Simulation summary

At the r²SCAN level, Ru₃Ni₂Sc₆ [Immm, orthorhombic] shows a Debye temperature (elastic) of 357.5 K.
At the r²SCAN level, Li2GeF6 [P42/mnm] shows a one-dimensional rms displacement of Li atoms at 298 K of 0.123 angstrom, a one-dimensional rms displacement of Ge atoms at 298 K of 0.076 angstrom and a one-dimensional rms displacement of F atoms at 298 K of 0.104 angstrom.
According to PBE0, TbPO4 [I41/amd] (remark: 4f levels left out) has a calculated VBM–CBM gap of 8.6 eV.
According to r²SCAN, palladium monotelluride [Fm3̄m, cubic] has an absorption cross section per particle volume (C_abs/V) for a small sphere immersed in water, 400 to 700 nm of 35 μm²/μm³ and an absorption cross section per particle volume (C_abs/V) for a small sphere immersed in water, 700 to 1350 nm of 0.91 μm²/μm³.